DFT results

Calculations on NaRuPb2O6 (R3) with PBEsol+DMFT yield an electronic heat capacity coefficient γ of 42.99 mJ/(mol K²).

With r2SCAN, we obtain for CaRhIrGa₂ intermetallic (I4̄m2) an energy above hull of 0.0 meV/atom, a cohesive energy of 4.79 eV/atom, a states at Fermi level of 0.23 per eV per atom, an unenhanced Sommerfeld coefficient of 2.70 mJ/(mol K²), a density of 8.69 g/cm³ and a formation energy with spin-orbit coupling of -0.712 eV/atom.